Calculated properties

With r2SCAN, we obtain for the (010) surface of ZnAlON (Pmc21) an E_surf of 1.75 J/m².

Calculations on RbLi2SbS4 (I-42m) with r2SCAN+rVV10 yield an average Bader charge of Rb of 0.80 e, an average Bader charge of Li of 0.90 e, an average Bader charge of Sb of 1.68 e and an average Bader charge of S of -1.07 e.

With r2SCAN+rVV10, we obtain for BSF (Amm2) a density-of-states mass of conduction electrons of 1.8 mₑ, an effective conduction band density of states (300 K) of 6.1e+19 cm⁻³, an energy offset of the second conduction band from the first of 2.47 eV, a hole eff. mass of 0.86 mₑ, a valence-band density-of-states effective mass of 1.2 mₑ and a hole effective density of states (Nv) at 300 K of 3.2e+19 cm⁻³.

Calculations on K2TiCl4F (P4/mmm) with r2SCAN+U+rVV10 yield a mean atomic volume of 25.6 Å3/atom.

Calculations on Ca5C2Se (Cm) with r2SCAN yield a mean atomic volume of 29.2 Å3/atom.

With r2SCAN, we obtain for Heusler Co2VSn(110) (outermost layer Co2VSn, subsurface Co2VSn) an E_vac − E_F of 4.65 eV.

Calculations on Fe2CoNi3 (Cmmm) with r2SCAN yield a theoretical density of 8.74 g/cm^3, an energy relative to the most stable decomposition products of 54 meV atom⁻¹, an atomisation energy per atom of 4.76 eV per atom and a total density of states (TDOS) at E_F of 0.49 per eV per atom.

With r2SCAN, we obtain for Lu5Re2O12 (C2/m) a principal component of the electric field gradient at the rhenium site of 21.2 ×10²¹ V/m², a Re-site field-gradient asymmetry parameter of 0.58, a magnitude of C_Q(Re) of 995 MHz and a highest Re NQR frequency of 282 MHz.

Calculations on C30H24Cl2N8O2 (P-1) with r2SCAN+rVV10 yield a principal component of the electric field gradient at the oxygen site of 19.6 ×10²¹ V/m², an O-site field-gradient asymmetry parameter of 0.23, a magnitude of C_Q(O) of 12.2 MHz, a highest O NQR frequency of 3.61 MHz, a principal component of the electric field gradient at the chlorine site of 34.7 ×10²¹ V/m² and a Cl-site field-gradient asymmetry parameter of 0.11.

With r2SCAN, we obtain for ScMg16Al12 (I-43m) an electronic DOS at the Fermi energy of 0.39 per eV per atom.

With r2SCAN + SOC, we obtain for SrMgB12 (P4/mmm) a spin-splitting energy ΔE (VB) of 0.00 meV, a linear-in-k valence-band spin-splitting parameter of 0.00 eV Å, a spin splitting of the conduction band of 0.00 meV and a spin-splitting coefficient α for conduction electrons of 0.00 eV Å.

With r2SCAN, we obtain for Pt9Zn2Ga (P4/mmm) a nearest-neighbour Pt–Zn distance of 2.75 Å, a nearest-neighbour Pt–Ga distance of 2.76 Å and a nearest-neighbour Pt–Pt distance of 2.76 Å.

Calculations on ordered ZrSe1.5S0.5 (Pmn21) with r2SCAN+rVV10 (remark: without LO-TO splitting) yield a highest Γ-point phonon frequency of 311 cm⁻¹.

With r2SCAN, we obtain for CrFe4Co10Ge5 (R-3m) a mean atomic volume of 11.6 Å3/atom.

With r2SCAN, we obtain for Ru2TaSn (I4/mmm) a relative change in magnetic moment per unit volumetric strain, (dM/M)/(dV/V) of 1.91 and a bulk modulus B of 235 GPa.

Calculations on CuMnBr3 (P21/m) with r2SCAN+U+rVV10 yield a mean atomic volume of 24.6 Å3/atom.

With PET-OMat-S (machine-learned potential), we obtain for ordered MgAu2Se1.5S2.5 (P1) a mean atomic volume of 21.0 Å3/atom.

Calculations on Rb3V2Cl9 (P63/mmc) with r2SCAN+U+rVV10 yield a ΔE_hull of 0.0 meV atom⁻¹ and a theoretical density of 3.06 g/cm^3.

With r2SCAN, we obtain for Sr2Zn3(PO4)2(TeO3)2 (P21/c) a ΔE_hull of 0.0 meV atom⁻¹, an atomisation energy per atom of 4.76 eV per atom, a theoretical density of 4.83 g/cm^3 and a spin-orbit-corrected formation energy per atom of -2.185 eV per atom.

Calculations on Ti2CoP (P21/m) with r2SCAN yield a Ti 3d PDOS at E_F (states/eV/Ti atom) of 0.85, a Co 3d PDOS at E_F (states/eV/Co atom) of 0.67 and a P 3p PDOS at E_F (states/eV/P atom) of 0.14.

With HSE06, we obtain for ClO3F (R3m) a theoretical direct band gap of 6.89 eV.

With r2SCAN+rVV10, we obtain for RaCaAs2 (P-6m2) an interband absorption edge of 1.61 eV, an α_s (opaque sample) of 73 %, a visible light transmission (VLT) through a 10 nm film of 58 %, a bandwidth of hyperbolic dispersion of 0.00 eV and a mean imaginary dielectric constant ε₂ due to interband transitions at wavelengths of 800 to 2500 nm of 0.69.

Calculations on Tl3MoF7 (Cm) with HSE06 yield a theoretical direct band gap of 3.11 eV.

Calculations on Br2ICl (C2/m) with LDA yield a theoretical minimum direct energy gap of 1.211 eV.